Within r²SCAN+U, PaMo5O16 [P2] is found to have an electron density of states mass of 3.9 m_e, an effective density of conduction states at 300 K of 1.9e+20 per cm³, a distance to the next conduction band of its spin of 0.01 eV, a hole mass of 7.3 m_e, a hole density of states mass of 6.7 m_e and an effective density of valence states at 300 K of 4.4e+20 per cm³.
Within r2SCAN, Na₂PaNpN₄ [P2/m, No. 10] is found to have an electron density of states mass of 11 m_e, an effective density of conduction states at 300 K of 9.2e+20 per cm³, a distance to the next conduction band of its spin of 0.00 eV, a hole mass of 8.3 m_e, a hole density of states mass of 11 m_e and an effective density of valence states at 300 K of 8.9e+20 per cm³.
LaWB₄ [Pbam, No. 55] was studied in r2SCAN, where its electron density of states mass equals 1.6 m_e, its effective density of conduction states at 300 K equals 5.3e+19 per cm³, its distance to the next conduction band equals 0.00 eV, its hole mass equals 0.50 m_e, its hole density of states mass equals 1.6 m_e and its effective density of valence states at 300 K equals 5.1e+19 per cm³.
Na₃H₂F [C2/c, No. 15] was studied in r2SCAN, where its electron density of states mass equals 0.98 m_e, its effective density of conduction states at 300 K equals 2.4e+19 per cm³, its distance to the next conduction band equals 0.80 eV, its hole mass equals 2.1 m_e, its hole density of states mass equals 3.8 m_e and its effective density of valence states at 300 K equals 1.9e+20 per cm³.
Co₂CrV₃(PO₄)₆ [P1, No. 1] was studied in r²SCAN+U, where its electron density of states mass equals 8.0 m_e, its effective density of conduction states at 300 K equals 5.7e+20 per cm³, its distance to the next conduction band of its spin equals 0.03 eV, its distance to the conduction bottom of the other spin equals 0.99 eV, its hole mass equals 11 m_e and its hole density of states mass equals 7.6 m_e.
Within r²SCAN+rVV10, S [C222₁, No. 20] is found to have an electron density of states mass of 1.4 m_e, an effective density of conduction states at 300 K of 4.2e+19 per cm³, a distance to the next conduction band of 0.19 eV, a hole mass of 0.98 m_e, a hole density of states mass of 1.7 m_e and an effective density of valence states at 300 K of 5.4e+19 per cm³.
Within r²SCAN+rVV10, CsNaPb₂Cl₆ [R3, No. 146] is found to have an electron density of states mass of 2.7 m_e, an effective density of conduction states at 300 K of 1.1e+20 per cm³, a distance to the next conduction band of 0.01 eV, a hole mass of 0.61 m_e, a hole density of states mass of 0.58 m_e and an effective density of valence states at 300 K of 1.1e+19 per cm³.
Within r2SCAN, LuAlO₃ [Cmcm, No. 63] is found to have an electron density of states mass of 0.40 m_e, an effective density of conduction states at 300 K of 6.3e+18 per cm³, a distance to the next conduction band of 1.36 eV, a hole mass of 1.3 m_e, a hole density of states mass of 1.3 m_e and an effective density of valence states at 300 K of 3.6e+19 per cm³.
Within r2SCAN, KH2F3 [C2/c] is found to have an electron density of states mass of 0.59 m_e, an effective density of conduction states at 300 K of 1.1e+19 per cm³, a distance to the next conduction band of 3.22 eV, a hole mass of 19 m_e, a hole density of states mass of 21 m_e and an effective density of valence states at 300 K of 2.4e+21 per cm³.
Within r²SCAN+U, V(PO₄)Cl [C2/c, No. 15] is found to have an electron density of states mass of 5.4 m_e, an effective density of conduction states at 300 K of 3.1e+20 per cm³, a distance to the next conduction band of its spin of 0.00 eV, a hole mass of 6.7 m_e, a hole density of states mass of 11 m_e and an effective density of valence states at 300 K of 9.6e+20 per cm³.
Within r²SCAN+U, LaMnFeO₅ [Pbam, No. 55] is found to have an electron density of states mass of 4.1 m_e, an effective density of conduction states at 300 K of 2.1e+20 per cm³, a distance to the next conduction band of its spin of 0.00 eV, a distance to the conduction bottom of the other spin of 0.69 eV, a hole mass of 1.1 m_e and a hole density of states mass of 0.99 m_e.
CsPuTe₂ [R3̄m, No. 166] was studied in r²SCAN+rVV10, where its electron density of states mass equals 13 m_e, its effective density of conduction states at 300 K equals 1.1e+21 per cm³, its distance to the next conduction band of its spin equals 0.01 eV, its distance to the conduction bottom of the other spin equals 1.05 eV, its hole mass equals 0.37 m_e and its hole density of states mass equals 0.34 m_e.
Within r2SCAN, auerbakhite (Tl₂MnAs₂S₅) is found to have an electron density of states mass of 1.3 m_e, an effective density of conduction states at 300 K of 3.7e+19 per cm³, a distance to the next conduction band of its spin of 0.00 eV, a hole mass of 1.8 m_e, a hole density of states mass of 2.9 m_e and an effective density of valence states at 300 K of 1.2e+20 per cm³.
Within r2SCAN, ErTmF₆ [Fm3̄m, No. 225] is found to have an electron density of states mass of 0.64 m_e, an effective density of conduction states at 300 K of 1.3e+19 per cm³ and a distance to the next conduction band of 1.28 eV.
VF₄ [Pbam, No. 55] was studied in r²SCAN+U+rVV10, where its electron density of states mass equals 21 m_e, its effective density of conduction states at 300 K equals 2.3e+21 per cm³, its distance to the next conduction band of its spin equals 0.00 eV, its distance to the conduction bottom of the other spin equals 0.70 eV, its hole mass equals 8.1 m_e and its hole density of states mass equals 20 m_e.
CaUNbO₆ [P3̄1c, No. 163] was studied in r²SCAN+U, where its electron density of states mass equals 11 m_e, its effective density of conduction states at 300 K equals 9e+20 per cm³, its distance to the next conduction band of its spin equals 0.00 eV, its distance to the conduction bottom of the other spin equals 0.24 eV, its hole density of states mass equals 27 m_e and its effective density of valence states at 300 K equals 3.6e+21 per cm³.